Simulation summary

Formula  Space group  Functional  Result
Pd₈InSi₂  C2/m  r²SCAN  Fermi-level DOS projected onto Pd 4d orbitals (per eV per Pd atom) 0.23; Fermi-level DOS projected onto In 5s orbitals (per eV per In atom) 0.089; Fermi-level DOS projected onto In 5p orbitals (per eV per In atom) 0.40; Fermi-level DOS projected onto Si 3p orbitals (per eV per Si atom) 0.43
LaIrPtAl₅  Imm2  r²SCAN  Fermi-level DOS projected onto La 5d orbitals (per eV per La atom) 0.38; Fermi-level DOS projected onto La 4f orbitals (per eV per La atom) 0.096; Fermi-level DOS projected onto Ir 5d orbitals (per eV per Ir atom) 0.34; Fermi-level DOS projected onto Pt 5d orbitals (per eV per Pt atom) 0.14; Fermi-level DOS projected onto Al 3p orbitals (per eV per Al atom) 0.22
B2 TbMg  -  r²SCAN  Fermi-level DOS projected onto Tb 5d orbitals (per eV per Tb atom) 1.89
DyCuSi  P6₃/mmc  r²SCAN  Fermi-level DOS projected onto Dy 5d orbitals (per eV per Dy atom) 0.71; Fermi-level DOS projected onto Cu 3d orbitals (per eV per Cu atom) 0.077; Fermi-level DOS projected onto Si 3p orbitals (per eV per Si atom) 0.17